DFT results

At the r2SCAN level, AgMg₂InS₄ (Cm) shows an electron Fröhlich coupling constant of 0.785, an electron polaron stabilization energy of 28 meV, an effective mass of the electron polaron of 0.26 m_0, a valence-band Fröhlich constant of 2.08, a hole polaron binding energy of 75 meV and a polaron effective mass mp* (holes) of 2.0 m_0.
According to r²SCAN+rVV10, Ac₂SiI₂ (R3̄m) (at 300 K) has a median mean free path of heat carriers of 35 nm, a median phonon group velocity (heat-carrying modes) of 1.3 km s⁻¹ and a median phonon lifetime (heat-carrying modes) of 24 ps.
According to r²SCAN+rVV10 with HSE06 band edges, a K₂PtCl₄(111) [P4/mmm]/AgScO₂(011̄2) [R3̄m] junction has a valence band lineup (K₂PtCl₄ measured from AgScO₂) of -0.35 eV and a conduction band lineup (K₂PtCl₄ measured from AgScO₂) of -0.80 eV.
At the vdW-DF3-opt2 level, Rb2NaP (P63/mmc) shows a bulk elastic modulus of 16 GPa.
At the r2SCAN level, Na2ZnSiS4 (I-4) shows a m* of holes parallel to the (001) plane of 2.4 m_0 and a m*h,∥c of 3.6 m_0.
At the HSE06 + spin-orbit coupling level, electrons as charge carriers in pyrite-type GeN₂ shows a Seebeck coefficient at room temperature and a carrier concentration of 1e+18 cm⁻³ of -589 μV/K, a Seebeck coefficient at room temperature and a carrier concentration of 1e+19 cm⁻³ of -392 μV/K, a Seebeck coefficient at room temperature and a carrier concentration of 1e+20 cm⁻³ of -202 μV/K and a Seebeck coefficient at room temperature and a carrier concentration of 1e+21 cm⁻³ of -64 μV/K.
According to r²SCAN with HSE06 band edges, Sb on Sn's site in Ti3Sn7O20 (Cmmm) (site 4l at 0 0.5 0.1) has a no. of unpaired electrons for defect charge +1 of 0.00, a no. of unpaired electrons for defect charge 0 of 1 and a no. of unpaired electrons for defect charge -1 of 0.00.
At the PBEsol level, wurtsalt ZnZrN₂ (at 5 GPa) shows a lowest zone-center optical phonon frequency (negative if imaginary) of 104.9 cm-1.
At the revTPSS level, CsCl-type IrAl (at 16 GPa) shows an electronic density of states near the Fermi level (within about 0.2 eV) of 0.224 states/eV per atom and a ⟨vF⟩ of 5.004 10⁵ m/s.
According to HSE06, PbHgSeTe (P3m1) has a theoretical bandgap of 0.3 eV.
According to r²SCAN+rVV10, CeYO₂I₂ (P4mm) has a magnetic moment of 0.0 Bohr magnetons per atom.
At the r²SCAN+rVV10 level, KCuUSe₃ (Cmcm) shows a hull distance of 0.0 meV atom⁻¹, a cohesive energy per atom of 4.51 eV per atom and a volumetric mass density of 6.14 g/cc.
According to r2SCAN, HfCoNiZn (F4̄3m) has an imaginary part of the interband dielectric function at 3 eV of 10 and an imaginary part of the interband dielectric function at 5 eV of 12.
According to r2SCAN, Na₂Ho₂B₂TeO₁₀ (P2₁/c) has a square root of the a-axis mean-square displacement of B at 298 K of 0.069 Å, an rms displacement of B along the b axis at 298 K of 0.079 Å, an rms displacement of B along c at 298 K of 0.079 Å, a square root of the a-axis mean-square displacement of Te at 298 K of 0.067 Å, an rms displacement of Te along the b axis at 298 K of 0.057 Å and an rms displacement of Te along c at 298 K of 0.056 Å.
According to r²SCAN+U, CoAlOsO₆ (P3̄1c) has a Co magnetic moment of 2.62 μB and an Os magnetic moment of -0.51 μB.
According to r2SCAN, Cr₂NiRh₂ (C2/m) has a principal EFG component Vzz at the Cr site of -0.46 ×10²¹ V/m², a η of the EFG at Cr of 0.40, a Cr NQCC (absolute value) of 1.68 MHz, a highest ν_NQR(Cr) of 0.864 MHz, a principal EFG component Vzz at the Ni site of 1.79 ×10²¹ V/m² and a η of the EFG at Ni of 0.41.
At the r²SCAN+rVV10 level, Na₂Hf(OH)₆ (R3̄) shows a m* of holes parallel to the (001) plane of 9.3 m_0 and a m*h,∥c of 9.5 m_0.
According to HSE06, Fr6BaF8 (Fm-3m) has a theoretical bandgap of 6.3 eV.
At the r2SCAN level, Hf₂RuGa₃ (P6₃/mmc) shows a ΔEf of -0.6 eV per atom.
At the r²SCAN+U level, Mn₂FeMoO₆ (P1) shows an average Bader volume of Mn of 9.9 Å^3, an average Bader volume of Fe of 7.9 Å^3, an average Bader volume of Mo of 9.4 Å^3 and an average Bader volume of O of 12.2 Å^3.
According to r²SCAN+rVV10, Au₂HfBr₆ (C2/c) has a hull distance of 44 meV atom⁻¹, a cohesive energy per atom of 3.46 eV per atom, a volumetric mass density of 6.34 g/cc and an energy of formation including the spin-orbit interaction of -0.861 eV per atom.
According to rVV10, HfNb₂Te₆ (P3̄1m) has a lowest zone-center optical phonon frequency (negative if imaginary) of 68.54 cm-1.
According to r2SCAN, AuAsO4 (I-4) has a position of the strongest Raman peak of 458 cm-1, an area fraction of the most intense Raman line in per cent of 67, a scattering efficiency per unit path length and solid angle of the strongest Raman peak of 1100 ×10⁻⁹ per cm per sr, a total Raman scattering efficiency of 1700 ×10⁻⁹ per cm per sr and an isotropic average of the electronic dielectric tensor of 4.63.
According to r2SCAN, NiPd₂ (I4/mmm) has a distance between the nearest nickel and palladium atoms of 2.58 Å.
According to r2SCAN, MoRh4Pt4 (P1) has an unscreened free-carrier plasma energy ħω_p of 4.02 eV, a smallest principal value of unscreened ħω_p of 3.62 eV, a −ε1/ε2 at 633 nm of 0.70, a solar absorptance αs (opaque) of 22 %, a daylight transmission at 10 nm thickness of 10 % and an energy width ΔE of the hyperbolic window of 0.00 eV.
According to r2SCAN, ordered Mg₀.₂Cd₀.₈O (I4/m) has a bulk-to-shear modulus ratio of 2.49, a speed of sound (longitudinal) of 5.55 km s⁻¹, a transverse sound velocity of 2.84 km s⁻¹, a Debye-averaged speed of sound of 3.18 km s⁻¹, a ΘD of 410 K and a κph,min of 1.2 W/(m K).
At the r²SCAN+rVV10 level, Cu₂NiWS₆ (P2₁) shows an average volume per atom of 19 A^3/atom.
According to r²SCAN+rVV10, Zr₃Ti₂CuBi₃ (101̄0) (P6₃/mcm) has a surface energy σ of 1.1 J/m².
According to AMSET without the carriers' screening of phonons (r²SCAN's bands fitted to HSE06's, with spin-orbit coupling), KAlSb4 (Pnma) has a ratio of POP to total scattering rate for holes in the pristine crystal at T = 600 K of 88 %, an AMSET p-type PF_best/PF_worst at 600 K and the optimal doping for the best axis of 8.9, a p-type PF_max (AMSET, best axis, 600 K) of 20.2 μW/(cm K²), a p-type conductivity at p = 10¹⁹ cm⁻³ and 600 K (AMSET) of 116 S/cm and an AMSET-calculated mobility at 600 K for a hole concentration of 10¹⁹ cm⁻³ of 72 cm²/Vs.
According to r²SCAN+D3(BJ), C₁₂H₄F₄Cl₂O₂ (P1̄) (at 1 GPa) has a longest center-to-vertex distance in the C coordination polyhedron of 1.387 Å and a relative volume change of -7.092 %.
According to MACE-MPA-0 (machine-learned potential), Ba2Sr2Bi2O (I4/mmm) (remark: doubtful: the cell and its end members may not have kept one structure) has a mixing energy relative to Ba₄Bi₂O and Sr₄Bi₂O in the I4/mmm structure of 85.51 meV atom⁻¹.
At the TM level, NbSn2Se6 (C2/m) shows an electronic density of states near the Fermi level (within about 0.2 eV) of 0.228 states/eV per atom.